crystal; symmetry; system; theory; remark; result; expt.
Br4I2PdRb2; I4/mmm; -; r²SCAN+rVV10; -; static dielectric constant 24.6; -
thortveitite-type O7Sc2Si2; -; -; r2SCAN; doubtful: it includes the strain energy of another functional's geometry; heat of formation -3.47 eV per atom; -
Ti2Nb3Rh3C; P63/mcm; -; r2SCAN; -; "maximum local magnetic moment 0.05 μ_B; saturation magnetisation μ_0M_s 0.03 T; modulus of the electron spin polarization P(E_F) 13 %; energy change from FM to the most stable non-FM ordering 1 meV per magnetic atom"; -
C2SiTi; P-4m2; -1% biaxial strain in the (110) plane; PET-OMat-S (machine-learned potential); -; volume 11.9 Å3/atom; -
LiO3Ru; R-3; -; r²SCAN with spin-orbit coupling, self-consistent; -; "self-consistent r2SCAN magnetocrystalline anisotropy constant K 3.55 MJ/m³; self-consistent r2SCAN magnetic anisotropy energy per magnetic atom 1.171 meV"; -
HgIn2Te2; C2/m; -; r²SCAN+rVV10; -; "density 6.30 g/cc; cohesive energy (E_coh) 2.46 eV per atom"; -
InAl2SbAs2; I-4m2; -; PET-OMat-S+D3(BJ) (machine-learned potential); -; lowest zone-center optical phonon frequency (negative if imaginary) 58.14 cm^-1; -
B2La4N7Y2; C2/m; -; r²SCAN+rVV10; -; calculated E_gap 0.00 eV; -
AlCoCu2; P4mm; -; PBE; -; calculated E_gap 0.00 eV; -
AgCdSb; F-43m; on the lattice of MgAgSb; PBEsol; -; "DOS near E_F (about ±0.2 eV) 0.298 states/eV per atom; mean carrier speed at the Fermi energy 9.385 10⁵ m/s"; -
AuO2Tl; Cmcm; -; r2SCAN; -; "density 9.41 g/cc; cohesive energy (E_coh) 3.20 eV per atom"; -
rock-salt CNb; Fm-3m; -; PET-OMAD-S (machine-learned potential); -; "Poisson's ratio (Voigt–Reuss–Hill average) 0.284; longitudinal sound velocity v_l (polycrystalline) 7.492 km s⁻¹; transverse elastic wave velocity in the polycrystal 4.118 km s⁻¹; Debye temperature (elastic) 613.9 K"; Poisson's ratio = 0.227, Debye temperature = 637 K (NaCl type, 298 K, diffraction, X-ray Debye-Waller factors)